hexagonal ZrS<sub>2</sub> (P6<sub>3</sub>/mmc, #194) by r²SCAN+rVV10 shifted to the HSE06 gap -> static refractive index n(0) 2.72, high-frequency dielectric constant 7.41, refractive index at a wavelength of 589 nm 3.17, Δn (long-wavelength limit) 0.358, birefringence Δn at 589 nm 0.432, photon energy at which the direct absorption coefficient reaches 1 μm⁻¹ 2.31 eV [measured: ZrS2 (CdI2 type, P-3m1): electronic permittivity = 9.23 (in the basal plane, 298 K, infrared reflectance); ZrS2 (P-3m1): refractive index = 3.14 (at 589 nm, middle principal value)]
trigonal Ca<sub>2</sub>H<sub>3</sub>Br (P-3m1, #164) by r2SCAN -> m* of holes parallel to the (001) plane 0.20 mₑ, effective hole mass along the crystallographic c axis 2.1 mₑ
tetragonal AgCu<sub>2</sub>TaSe<sub>4</sub> (P-42m, #111), Ag vacancy (V<sub>Ag</sub>), in the growth that favours it most by r²SCAN+rVV10 with HSE06 band edges (remark: further charges may be stable) -> ΔH<sub>f</sub> (E<sub>F</sub> = E<sub>VBM</sub> + E<sub>g</sub>/2) 0.14 eV
vacancy-ordered double perovskite Rb<sub>2</sub>PtI<sub>6</sub>, conduction electrons by r²SCAN + SOC (remark: The undoped crystal's own electrons and holes change the coefficient by 10 μV/K or more up to 10¹⁹ per cm³ at 600 K and up to 10¹⁹ at 900 K, and the second set's often at heavier doping and lower temperature too. Those values hang on the gap, and on giving electrons and holes the same relaxation time. r2SCAN usually makes a gap too narrow. HSE06 gives these bands a gap of 0.91 eV) -> thermopower S with 1e+18 carriers/cm³ at 900 K -173 μV/K, thermopower S with 1e+19 carriers/cm³ at 900 K -221 μV/K, thermopower S with 1e+20 carriers/cm³ at 900 K -208 μV/K, thermopower S with 1e+21 carriers/cm³ at 900 K -62 μV/K
orthorhombic Al<sub>3</sub>O<sub>3</sub>N (Pnma, #62) by r2SCAN -> rms displacement of N along the a axis at 298 K 0.054 Å, N rms displacement from equilibrium along b, ⟨u_b²⟩^(1/2), at 298 K 0.057 Å, u<sub>rms</sub>,∥c(N, 298 K) 0.056 Å
orthorhombic AuGe<sub>3</sub>Te<sub>4</sub> (Imm2, #44) by r²SCAN+rVV10 -> bare intraband plasma frequency ħω_p 4.63 eV, lowest of the three principal unscreened plasma energies 3.43 eV, lowest plasmon energy 16.91 eV, plasmonic figure of merit −ε′/ε″ at 633 nm 0.64, total solar absorptance of an opaque surface 26 %, T<sub>lum</sub> (film thickness 10 nm) 11 %
CaCo2F6 (P-31m) by r²SCAN+U -> constant-volume specific heat (Cv, 298 K) 0.712 J/(g K)
monoclinic Y<sub>2</sub>ScHfAs<sub>4</sub> (P2/m, #10) by r2SCAN -> CIELAB lightness 68, a* coordinate in CIELAB color space -2, CIELAB b* -3, CIELAB chroma C* 4
orthorhombic RaMgS<sub>2</sub> (Pmmn, #59) by r²SCAN+rVV10 -> DOS effective mass m<sub>d</sub>* of the conduction band 0.50 mₑ, electron effective density of states (Nc) at 300 K 8.9e+18 per cm³, E<sub>CB2</sub> − E<sub>CB1</sub> 0.64 eV, m<sub>h</sub> 0.92 mₑ, valence band DOS mass 1.3 mₑ, valence band effective density of states N<sub>v</sub> at 300 K 3.6e+19 per cm³
V2Ru3Pt3 (Pmmm) by r2SCAN -> shear modulus 182 GPa, Young's modulus 453 GPa, Poisson ratio 0.24, D<sub>calc</sub> 14.8 g/cm³, inverse volume compressibility 296 GPa, universal anisotropy index A^U 0.39
Al<sub>0.625</sub>In<sub>0.375</sub>Sb/InP<sub>0.5</sub>As<sub>0.5</sub> interface on GaSb(001) by HSE06 + SOC -> conduction-band edge of the second layer above that of the first layer -1.158 eV, valence-band edge of the first layer above that of the second layer 0.589 eV, theoretical band gap of the first layer 1.180 eV, theoretical band gap of the second layer 0.610 eV
rhombohedral SrCaTe<sub>2</sub> (R-3m, #166), positive charge carriers (holes) by r²SCAN + SOC -> thermopower S with 1e+18 carriers/cm³ at 600 K 549 μV/K, thermopower S with 1e+19 carriers/cm³ at 600 K 352 μV/K, thermopower S with 1e+20 carriers/cm³ at 600 K 169 μV/K, thermopower S with 1e+21 carriers/cm³ at 600 K 53 μV/K
orthorhombic Ga<sub>3</sub>AlP<sub>3</sub>N (Amm2, #38) by PBEsol -> polycrystalline shear modulus in the Voigt-Reuss-Hill approximation 56.38 GPa, E<sub>Hill</sub> 142.0 GPa, Hill-averaged Poisson ratio 0.260, Vickers hardness H<sub>V</sub> from an empirical formula 8.513 GPa, longitudinal wave speed c<sub>L</sub> in a polycrystal 6.538 km/s, transverse sound velocity v<sub>t</sub> of the polycrystalline aggregate 3.726 km/s
TaW2Ti4Nb2 (C2/m) by MACE-MPA-0 (machine-learned potential) -> polycrystalline shear modulus in the Voigt-Reuss-Hill approximation 40.87 GPa, E<sub>Hill</sub> 112.0 GPa, Hill-averaged Poisson ratio 0.370, longitudinal wave speed c<sub>L</sub> in a polycrystal 4.452 km/s, transverse sound velocity v<sub>t</sub> of the polycrystalline aggregate 2.025 km/s, Debye temperature Θ<sub>D</sub> from the average sound velocity 263.6 K
cubic (NH<sub>4</sub>)<sub>2</sub>PtI<sub>6</sub> (Fm-3m, #225) by r²SCAN+rVV10 -> DOS effective mass m<sub>d</sub>* of the conduction band 0.63 mₑ, electron effective density of states (Nc) at 300 K 1.2e+19 per cm³, E<sub>CB2</sub> − E<sub>CB1</sub> 1.35 eV, m<sub>h</sub> 0.95 mₑ, valence band DOS mass 4.2 mₑ, valence band effective density of states N<sub>v</sub> at 300 K 2.1e+20 per cm³
rhombohedral RbIrSe<sub>2</sub> (R-3m, #166) by r2SCAN -> frequency of the lowest Γ-point optical mode (negative values denote imaginary frequencies) 72.01 cm-1
tetragonal In<sub>2</sub>Al<sub>2</sub>PAs<sub>3</sub> (P-4m2, #115) by r2SCAN -> bulk elastic modulus 70 GPa
triclinic C<sub>24</sub>H<sub>18</sub>N<sub>10</sub>O<sub>10</sub> (P-1, #2) by r²SCAN+rVV10 -> conduction-band effective mass 4.70 mₑ
TiCoIrAl (P4222) by r2SCAN -> transverse sound velocity v<sub>t</sub> of the polycrystalline aggregate 3.188 km/s, Debye temperature Θ<sub>D</sub> from the average sound velocity 444.1 K
Co3Pt2 (P-3m1), +0.75% biaxial strain in the (0001) plane by WC -> theoretical energy band gap 0.00 eV
Zn3BeTe4 (P-43m), Al on Zn's site by r²SCAN+rVV10 with HSE06 band edges -> transition level ε(-/+) measured from the VBM 2.30 eV, transition level ε(-/+) measured down from the CBM 0.48 eV
tetragonal W<sub>4</sub>Mo<sub>5</sub> (I4/mmm, #139), (100) slab, top layer 3 Mo, then W<sub>2</sub>Mo by r2SCAN -> work function φ 3.79 eV
Cd3Se2Te (Fdd2), (010) surface, 19.8 Å film by r2SCAN -> γ<sub>surf</sub> 0.30 J/m²
monoclinic Nb<sub>2</sub>Mo<sub>3</sub>S<sub>7</sub>Se<sub>3</sub> (Cm, #8) by GFN1-xTB (tight binding) (remark: doubtful: it relaxed to a cell whose proportions differ from the given one's by over 8%) -> density of states N(E) averaged over approximately E<sub>F</sub> ± 0.4 eV 0.568 states/eV per atom